DFT results

* CsRb$_{3}$Hg$_{3}$ (space group P6$_{3}$/m): r2SCAN meta-GGA unit cell volume (Z = 2) 739.8 Å³, volume per atom 52.84 Å³
* PbHgSeTe (space group P3m1): PET-OMat-S (machine-learned potential) volume of the unit cell (8 atoms) 311.4 Å³, volume per atom 38.92 Å³